In the lab, HfIr (phase not stated) shows a formation enthalpy of -196.1 kJ/mol (crystal structure not reported). DFT-r2SCAN predicts that HfIr (P21/m) has an energy above hull of 50 meV/atom, a cohesive energy of 7.75 eV/atom, a states at Fermi level of 0.42 per eV per atom, an unenhanced Sommerfeld coefficient of 1.98 mJ/(mol K²), a density of 17.45 g/cm³ and a formation energy with spin-orbit coupling of -1.001 eV/atom.

DFT-r2SCAN predicts that FeCuZn4 (C2/m) has an energy above hull of 63 meV/atom, a cohesive energy of 2.42 eV/atom, a states at Fermi level of 0.33 per eV per atom, an unenhanced Sommerfeld coefficient of 4.68 mJ/(mol K²) and a density of 8.11 g/cm³.

DFT-r2SCAN gives BaSr₉Ca₂ (P4/mmm) an energy above hull of 25 meV/atom, a cohesive energy of 1.85 eV/atom, a states at Fermi level of 0.78 per eV per atom, an unenhanced Sommerfeld coefficient of 22.2 mJ/(mol K²) and a density of 2.50 g/cm³.

DFT-r2SCAN predicts that Pt₆CuIn (P4/mmm) has an energy above hull of 27 meV/atom, a cohesive energy of 5.31 eV/atom, a states at Fermi level of 0.98 per eV per atom, an unenhanced Sommerfeld coefficient of 18.56 mJ/(mol K²), a density of 18.28 g/cm³ and a formation energy with spin-orbit coupling of -0.236 eV/atom.

DFT-r2SCAN predicts that Sr₂PtSn (P2₁/m) has an energy above hull of 72 meV/atom, a cohesive energy of 3.94 eV/atom, a states at Fermi level of 0.23 per eV per atom, an unenhanced Sommerfeld coefficient of 2.20 mJ/(mol K²), a density of 6.43 g/cm³ and a formation energy with spin-orbit coupling of -0.781 eV/atom.

DFT-r2SCAN predicts that Sc₄NiPt₃ (Pmmm) has an energy above hull of 13 meV/atom, a cohesive energy of 5.83 eV/atom, a states at Fermi level of 0.60 per eV per atom, an unenhanced Sommerfeld coefficient of 11.36 mJ/(mol K²), a density of 9.92 g/cm³ and a formation energy with spin-orbit coupling of -1.082 eV/atom.

DFT-r2SCAN predicts that La₃ScMg (C2/m) has an energy above hull of 100 meV/atom, a cohesive energy of 3.47 eV/atom, a states at Fermi level of 1.00 per eV per atom, an unenhanced Sommerfeld coefficient of 11.75 mJ/(mol K²) and a density of 5.08 g/cm³.

DFT-r2SCAN predicts that YRh2IrGa4 (R-3m) has an energy above hull of 107 meV/atom, a cohesive energy of 4.88 eV/atom, a states at Fermi level of 0.29 per eV per atom, an unenhanced Sommerfeld coefficient of 5.44 mJ/(mol K²), a density of 9.71 g/cm³ and a formation energy with spin-orbit coupling of -0.691 eV/atom.